Crystal; Space group; Case; observed; Method; Remark; Workfunction [eV]
Sc₃MgAu₄(01-18) surface; R-3m; -; -; r2SCAN meta-GGA; -; 3.8
CoNiAs4; P2/m; (110) surface, ending in 2 As over CoNi; -; r2SCAN meta-GGA; -; 5.1
MgY₂Ag; -; (110) surface slab, thickness ~10 Å, Cd replacing the outermost Ag atoms; -; DFT (PBEsol); -; 3.7
Zr₃ZnIn₂(100) surface; P4/mmm; outermost layer half a plane of ZnIn₂, subsurface 3 Zr; -; r2SCAN meta-GGA; -; 3.9
YbHgPb(10-10) surface; P6₃/mmc; outermost layer HgPb, subsurface 2 Yb; -; r2SCAN meta-GGA; -; 4.2
ThCr2Si2-type LaPd₂As₂(103) surface; -; outermost layer Pd, subsurface As; -; r2SCAN meta-GGA; -; 3.9
ThIr₂Si₂(112) surface; P4/nmm; outermost layer IrSi, subsurface Th₂Ir₂Si₂; -; r2SCAN meta-GGA; -; 4.1
Sc₅As₄Se(010) surface; Immm; 5.4 Å thick layer; -; rev-vdW-DF2; -; 3.9
TiNb2B4; Immm; (110) surface; -; r2SCAN meta-GGA; -; 4.1
GaSi₆₄(111) surface; P-43m; outermost layer Ga, subsurface 16 Si; -; r2SCAN meta-GGA; -; 4.7
AuGeP(110) surface; C2; outermost layer P, subsurface Au; -; r2SCAN meta-GGA; -; 5.0
HoPt2; Fd-3m; (111) surface, ending in half a plane of Pt over Ho; -; r2SCAN meta-GGA; -; 3.6
LaMnCoGe₂(101) surface; I-4m2; outermost layer Mn, subsurface Ge; -; r2SCAN meta-GGA; -; 4.1
PdTe₃(02-21) surface; P-3m1; -; -; r²SCAN+rVV10; -; 5.1
La4Rh3; I-43d; (211) surface, ending in half a plane of La over La and Rh; -; r2SCAN meta-GGA; -; 2.5
ordered Hg₀.₅Cd₀.₅In(221) surface; P4/mmm; -; -; r2SCAN meta-GGA; -; 4.0
Zn4P6N12Te; I-43m; (211) surface, ending in half a plane of N over 2 P; -; r2SCAN meta-GGA; -; 6.1
CaMg2Cu4; I4/mmm; (100) surface, 13.1 Å film; -; DFT (PBEsol); -; 4.1
Ni₅Ge; -; (100) surface slab, thickness ~11 Å, Pd replacing the outermost Ni atoms; -; HISS; doubtful; 4.4
NbMo₂Se₄Te₂; -; freestanding sheet; -; HSE06 hybrid DFT; doubtful: the cell's symmetry or starting geometry may have kept it from a lower structure; 5.3
Ir2P; Fm-3m; (110) surface; -; r2SCAN meta-GGA; -; 5.0
TiAuZn₂; -; (110) surface slab, thickness t ≈ 9 Å; -; r2SCAN meta-GGA; -; 4.6
Hf3Ta2Ge3; P63/mcm; (10-10) surface; -; r²SCAN+rVV10; -; 4.8
rhombohedral elemental antimony(10-11) surface; R-3m; outermost layer Sb, subsurface Sb; Sb (R-3m): work function = 4.55 eV (polycrystal, preferred literature value); r²SCAN+rVV10; -; 4.6
Sc₅Ru₄Au(110) surface; P4/mmm; 9.1 Å thick layer; -; HSE12; -; 3.9
ScNi₄Sn(110) surface; F-43m; outermost layer 2 Ni, subsurface ScNi₂Sn; -; r2SCAN meta-GGA; -; 4.2
NbBSe; R-3m; sheet, 1 layer; -; MS-PBEl; doubtful; 4.9
Hf2AsSe2; R-3m; (0001) surface, ending in Se over Hf; -; r²SCAN+rVV10; -; 5.0
orthorhombic TiNiSi; Pnma; (112) surface, no spin; -; r2SCAN meta-GGA; -; 4.5
delta-U₂Ti(11-20) surface; -; -; -; r2SCAN meta-GGA; -; 3.8
Bi₅Cu₄S₁₀(010) surface; C2/m; outermost layer Bi₅Cu₄S₁₀, subsurface Bi₅Cu₄S₁₀; -; r2SCAN meta-GGA; -; 5.0
RuIn₃(100) surface; Pnma; 7.3 Å thick layer; -; HSE06 hybrid DFT; doubtful; 4.0